Crystal & Space group & System & Theory & Remark & Formation energy with Fermi level in mid gap [eV] \\
\hline
Zn$_{2}$Si$_{2}$As$_{3}$P & C2 & As-on-P antisite, defect formation energy minimized over growth conditions & r2SCAN with HSE06 band edges & - & -0.01 \\
CuGaTeS & Cc & F atom occupying a S lattice site, defect formation energy minimized over growth conditions & r2SCAN with HSE06 band edges & - & 1.71 \\
TiO2(B) & C2/m & Ta on Ti's site, site 4i at 0.1 0 0.21, in the growth that favours it most & r2SCAN with HSE06 band edges & further charges may be stable & -1.33 \\
rhombohedral YOF & R-3m & interstitial Mo, in the growth that favours it most & r2SCAN with HSE06 band edges & further charges may be stable & 4.39 \\
Sr$_{2}$CuGaO$_{3}$S & P4/nmm & Dy atom occupying a Sr lattice site, Wyckoff position 2c at (0.25, 0.25, 0.18), growth conditions giving the defect its lowest formation energy & r2SCAN with HSE06 band edges & - & 1.47 \\
B1 BaO & - & K atom occupying a Ba lattice site, defect formation energy minimized over growth conditions & r2SCAN with HSE06 band edges & further charges may be stable & -0.66 \\
Cu2SiSe3 & Cc & Mg on Cu's site, site 4a at 0 0.09 0, in the growth that favours it most & r2SCAN with HSE06 band edges & - & 0.95 \\
Ca$_{2}$TiSnSi$_{2}$O$_{10}$ & P$\bar{1}$ & Li atom occupying a Ca lattice site, defect formation energy minimized over growth conditions & r2SCAN with HSE06 band edges & - & 0.73 \\
MgSc$_{2}$S$_{4}$ & Fd$\bar{3}$m & Al atom occupying a Mg lattice site, defect formation energy minimized over growth conditions & r2SCAN with HSE06 band edges & - & -0.78 \\
3R-WSe$_{2}$ & - & O atom occupying a Se lattice site, Wyckoff position 3a at (0, 0, 0.25), chemical potentials most favourable to the defect & r2SCAN+rVV10 with HSE06 band edges & - & 0.66 \\
stannite Cu$_{2}$CdSnTe$_{4}$ & - & vacancy on the Te sublattice, defect formation energy minimized over growth conditions & r2SCAN+rVV10 with HSE06 band edges & further charges may be stable & 1.55 \\
Cd$_{2}$ZnO$_{3}$ & Imm2 & O self-interstitial, defect formation energy minimized over growth conditions & r2SCAN with HSE06 band edges & - & 2.39 \\
LiSi2N3 & Cmc21 & interstitial H, in the growth that favours it most & r2SCAN with HSE06 band edges & - & 1.89 \\
Na$_{2}$Ga$_{2}$GeO$_{6}$ & C2/m & N atom occupying an O lattice site, most favourable growth environment for this defect, position 4i, (x, y, z) = (0.25, 0, 0.31) & r2SCAN with HSE06 band edges & - & 3.00 \\
CdBeTe2 & I-42d & interstitial Cd, in the growth that favours it most & r2SCAN+rVV10 with HSE06 band edges & - & 2.86 \\
Tl$_{3}$VSe$_{4}$ & I$\bar{4}$3m & Tl-on-Se antisite, defect formation energy minimized over growth conditions & r2SCAN+rVV10 with HSE06 band edges & - & 1.49 \\